| Crystal | Space group | Theory | Result |
|---|---|---|---|
| BeSe | R3m | HSEsol | volume of the unit cell (hexagonal axes) 502.8 Å³; number of formula units Z 15; volume per atom 16.76 Å³ |
| AlN5Sc3Y | Cm, No. 8 | PET-OMat-S (machine-learned potential) | unit-cell volume (20 atoms) 233.8 Å³ |